DFT results

compound; symmetry; theory; result; expt.
orthorhombic CaFe4Sn6; Fmm2, orthorhombic; DFT-r2SCAN; "E_hull 156 meV per atom; crystal binding energy relative to isolated atoms 3.66 eV/atom; electronic density of states at the Fermi level N(EF) 0.51 per eV per atom; Sommerfeld parameter γ from the bare DOS at EF 13.3 mJ/(mol K²); crystal density 7.21 g/cm^3; SOC-corrected formation energy 0.008 eV/atom"; -
FeRhP6; C2/m; DFT-r2SCAN; "E_hull 44 meV per atom; crystal binding energy relative to isolated atoms 4.28 eV/atom; electronic density of states at the Fermi level N(EF) 0.08 per eV per atom; Sommerfeld parameter γ from the bare DOS at EF 1.52 mJ/(mol K²); crystal density 4.65 g/cm^3"; -
tetragonal Pt9GaSn2; P4/mmm, tetragonal; DFT-r2SCAN; "E_hull 0.0 meV per atom; crystal binding energy relative to isolated atoms 5.46 eV/atom; electronic density of states at the Fermi level N(EF) 0.41 per eV per atom; Sommerfeld parameter γ from the bare DOS at EF 11.5 mJ/(mol K²); crystal density 18.02 g/cm^3; SOC-corrected formation energy -0.385 eV/atom"; -
tetragonal La3PN5; I4/mcm, tetragonal; DFT-r2SCAN; "E_hull 0.0 meV per atom; crystal binding energy relative to isolated atoms 5.74 eV/atom; electronic density of states at the Fermi level N(EF) 0.32 per eV per atom; Sommerfeld parameter γ from the bare DOS at EF 6.84 mJ/(mol K²); crystal density 6.61 g/cm^3"; -
hexagonal SrPd4Zn6; P-6m2, hexagonal; DFT-r2SCAN; "E_hull 97 meV per atom; crystal binding energy relative to isolated atoms 2.90 eV/atom; electronic density of states at the Fermi level N(EF) 0.42 per eV per atom; Sommerfeld parameter γ from the bare DOS at EF 10.8 mJ/(mol K²); crystal density 8.06 g/cm^3"; -
orthorhombic LaZn; Pnma, orthorhombic; DFT-r2SCAN; "E_hull 31 meV per atom; crystal binding energy relative to isolated atoms 3.00 eV/atom; electronic density of states at the Fermi level N(EF) 0.65 per eV per atom; Sommerfeld parameter γ from the bare DOS at EF 3.06 mJ/(mol K²); crystal density 6.25 g/cm^3"; -
hexagonal Ta6CrGa2; P-62m, hexagonal; DFT-r2SCAN; "E_hull 98 meV per atom; crystal binding energy relative to isolated atoms 6.43 eV/atom; electronic density of states at the Fermi level N(EF) 0.75 per eV per atom; Sommerfeld parameter γ from the bare DOS at EF 15.84 mJ/(mol K²); crystal density 14.12 g/cm^3; SOC-corrected formation energy -0.117 eV/atom"; -
tetragonal ErMn2Si2; I4/mmm, tetragonal; DFT-r2SCAN; "E_hull 0.0 meV per atom; electronic density of states at the Fermi level N(EF) 0.37 per eV per atom; Sommerfeld parameter γ from the bare DOS at EF 4.40 mJ/(mol K²); crystal density 7.14 g/cm^3; total magnetic moment without the 4f contribution 0.00 μB per formula unit"; -
orthorhombic Fr2CuCrSe4; Fddd, orthorhombic; r2SCAN+rVV10; "E_hull 40 meV per atom; electronic density of states at the Fermi level N(EF) 0.56 per eV per atom; Sommerfeld parameter γ from the bare DOS at EF 10.48 mJ/(mol K²); crystal density 5.65 g/cm^3; SOC-corrected formation energy -0.859 eV/atom"; -
tetragonal Ta4SiB; P4/mcc, tetragonal; DFT-r2SCAN; "E_hull 13 meV per atom; crystal binding energy relative to isolated atoms 7.75 eV/atom; electronic density of states at the Fermi level N(EF) 0.34 per eV per atom; Sommerfeld parameter γ from the bare DOS at EF 4.80 mJ/(mol K²); crystal density 14.29 g/cm^3; SOC-corrected formation energy -0.651 eV/atom"; -
Y2Ni2In; Cmmm; DFT-r2SCAN; "E_hull 0.0 meV per atom; crystal binding energy relative to isolated atoms 4.53 eV/atom; electronic density of states at the Fermi level N(EF) 0.53 per eV per atom; Sommerfeld parameter γ from the bare DOS at EF 6.20 mJ/(mol K²); crystal density 6.70 g/cm^3"; -
Sr3MnN3; P63/m; DFT-r2SCAN; "E_hull 0.0 meV per atom; crystal binding energy relative to isolated atoms 4.17 eV/atom; electronic density of states at the Fermi level N(EF) 0.45 per eV per atom; Sommerfeld parameter γ from the bare DOS at EF 7.49 mJ/(mol K²); crystal density 4.49 g/cm^3"; -
tetragonal Ni12CuZn3; P4/mmm, tetragonal; DFT-r2SCAN; "E_hull 31 meV per atom; crystal binding energy relative to isolated atoms 4.07 eV/atom; electronic density of states at the Fermi level N(EF) 0.71 per eV per atom; Sommerfeld parameter γ from the bare DOS at EF 26.6 mJ/(mol K²); crystal density 9.15 g/cm^3"; -
monoclinic In3Se2S2; C2/m, monoclinic; DFT-r2SCAN; "E_hull 54 meV per atom; crystal binding energy relative to isolated atoms 3.27 eV/atom; electronic density of states at the Fermi level N(EF) 0.17 per eV per atom; Sommerfeld parameter γ from the bare DOS at EF 2.87 mJ/(mol K²); crystal density 5.60 g/cm^3"; -
AmI4; P-1; r2SCAN+rVV10; "E_hull 28 meV per atom; crystal binding energy relative to isolated atoms 2.74 eV/atom; electronic density of states at the Fermi level N(EF) 0.20 per eV per atom; Sommerfeld parameter γ from the bare DOS at EF 2.35 mJ/(mol K²); crystal density 6.04 g/cm^3; SOC-corrected formation energy -1.060 eV/atom"; -
orthorhombic SrAgAu2Ge; Imm2, orthorhombic; DFT-r2SCAN; "E_hull 46 meV per atom; crystal binding energy relative to isolated atoms 3.54 eV/atom; electronic density of states at the Fermi level N(EF) 0.40 per eV per atom; Sommerfeld parameter γ from the bare DOS at EF 4.70 mJ/(mol K²); crystal density 9.89 g/cm^3; SOC-corrected formation energy -0.463 eV/atom"; -
tetragonal Ta4WIr5; P4/mmm, tetragonal; DFT-r2SCAN; "E_hull 39 meV per atom; crystal binding energy relative to isolated atoms 8.11 eV/atom; electronic density of states at the Fermi level N(EF) 0.67 per eV per atom; Sommerfeld parameter γ from the bare DOS at EF 15.7 mJ/(mol K²); crystal density 19.86 g/cm^3; SOC-corrected formation energy -0.572 eV/atom"; -
tetragonal Ag3GeTe4; I-42m, tetragonal; r2SCAN+rVV10; "E_hull 26 meV per atom; crystal binding energy relative to isolated atoms 2.99 eV/atom; electronic density of states at the Fermi level N(EF) 0.59 per eV per atom; Sommerfeld parameter γ from the bare DOS at EF 11.12 mJ/(mol K²); crystal density 6.17 g/cm^3; SOC-corrected formation energy -0.038 eV/atom"; -
tetragonal Cu6Ag; I4/mmm, tetragonal; DFT-r2SCAN; "E_hull 54 meV per atom; crystal binding energy relative to isolated atoms 3.69 eV/atom; electronic density of states at the Fermi level N(EF) 0.28 per eV per atom; Sommerfeld parameter γ from the bare DOS at EF 4.62 mJ/(mol K²); crystal density 9.42 g/cm^3"; -
Y2ScS3; P-3m1; DFT-r2SCAN; "E_hull 17 meV per atom; crystal binding energy relative to isolated atoms 5.72 eV/atom; electronic density of states at the Fermi level N(EF) 0.48 per eV per atom; Sommerfeld parameter γ from the bare DOS at EF 6.72 mJ/(mol K²); crystal density 4.42 g/cm^3"; -
monoclinic Ca6RhPd; C2/m, monoclinic; r2SCAN+rVV10; "E_hull 68 meV per atom; crystal binding energy relative to isolated atoms 3.22 eV/atom; electronic density of states at the Fermi level N(EF) 0.55 per eV per atom; Sommerfeld parameter γ from the bare DOS at EF 10.32 mJ/(mol K²); crystal density 2.77 g/cm^3"; -
NiAs-type chromium monotelluride (CrTe); -; DFT-r2SCAN; "E_hull 30 meV per atom; crystal binding energy relative to isolated atoms 3.25 eV/atom; electronic density of states at the Fermi level N(EF) 0.38 per eV per atom; Sommerfeld parameter γ from the bare DOS at EF 1.76 mJ/(mol K²); crystal density 6.28 g/cm^3; SOC-corrected formation energy -0.365 eV/atom"; -
monoclinic Ca2Ag2F7; C2/m, monoclinic; DFT-r2SCAN; "E_hull 107 meV per atom; crystal binding energy relative to isolated atoms 4.25 eV/atom; electronic density of states at the Fermi level N(EF) 0.26 per eV per atom; Sommerfeld parameter γ from the bare DOS at EF 6.7 mJ/(mol K²); crystal density 4.35 g/cm^3"; -
monoclinic AuSb2P; Cm, monoclinic; DFT-r2SCAN; "E_hull 118 meV per atom; crystal binding energy relative to isolated atoms 2.94 eV/atom; electronic density of states at the Fermi level N(EF) 0.31 per eV per atom; Sommerfeld parameter γ from the bare DOS at EF 2.92 mJ/(mol K²); crystal density 8.46 g/cm^3; SOC-corrected formation energy 0.031 eV/atom"; -
rhombohedral Tl2FeIrO6; R-3, rhombohedral; r2SCAN+U; "E_hull 120 meV per atom; electronic density of states at the Fermi level N(EF) 0.18 per eV per atom; Sommerfeld parameter γ from the bare DOS at EF 4.2 mJ/(mol K²); crystal density 10.62 g/cm^3; SOC-corrected formation energy -1.021 eV/atom"; -
η-carbide-type Mo3Co3N; -; DFT-r2SCAN; "E_hull 12 meV per atom; crystal binding energy relative to isolated atoms 5.27 eV/atom; electronic density of states at the Fermi level N(EF) 0.64 per eV per atom; Sommerfeld parameter γ from the bare DOS at EF 10.64 mJ/(mol K²); crystal density 9.52 g/cm^3"; -
orthorhombic Cu4Au3Zn4; Immm, orthorhombic; DFT-r2SCAN; "E_hull 20 meV per atom; crystal binding energy relative to isolated atoms 3.02 eV/atom; electronic density of states at the Fermi level N(EF) 0.25 per eV per atom; Sommerfeld parameter γ from the bare DOS at EF 6.5 mJ/(mol K²); crystal density 12.03 g/cm^3; SOC-corrected formation energy -0.143 eV/atom"; -
monoclinic TlCuUSe4; P21/m, monoclinic; r2SCAN+rVV10; "E_hull 30 meV per atom; crystal binding energy relative to isolated atoms 4.16 eV/atom; electronic density of states at the Fermi level N(EF) 0.19 per eV per atom; Sommerfeld parameter γ from the bare DOS at EF 3.15 mJ/(mol K²); crystal density 7.90 g/cm^3; SOC-corrected formation energy -0.822 eV/atom"; -
orthorhombic CaYRu2In4; Amm2, orthorhombic; DFT-r2SCAN; "E_hull 101 meV per atom; crystal binding energy relative to isolated atoms 3.90 eV/atom; electronic density of states at the Fermi level N(EF) 0.42 per eV per atom; Sommerfeld parameter γ from the bare DOS at EF 7.84 mJ/(mol K²); crystal density 7.48 g/cm^3"; -
orthorhombic LaYInSn; Amm2, orthorhombic; DFT-r2SCAN; "E_hull 64 meV per atom; crystal binding energy relative to isolated atoms 4.19 eV/atom; electronic density of states at the Fermi level N(EF) 0.62 per eV per atom; Sommerfeld parameter γ from the bare DOS at EF 5.80 mJ/(mol K²); crystal density 6.31 g/cm^3; SOC-corrected formation energy -0.771 eV/atom"; -
tetragonal DyRu2P2; I4/mmm, tetragonal; DFT-r2SCAN; "E_hull 0.0 meV per atom; electronic density of states at the Fermi level N(EF) 0.37 per eV per atom; Sommerfeld parameter γ from the bare DOS at EF 4.30 mJ/(mol K²); crystal density 9.16 g/cm^3"; -
orthorhombic Ta2Nb3; Fmmm, orthorhombic; DFT-r2SCAN; "E_hull 3 meV per atom; crystal binding energy relative to isolated atoms 7.04 eV/atom; electronic density of states at the Fermi level N(EF) 1.34 per eV per atom; Sommerfeld parameter γ from the bare DOS at EF 15.85 mJ/(mol K²); crystal density 11.79 g/cm^3; SOC-corrected formation energy -0.004 eV/atom"; Nb0.6Ta0.4 (alloy, Im-3m): Sommerfeld coefficient 6.7 mJ/(mol K²)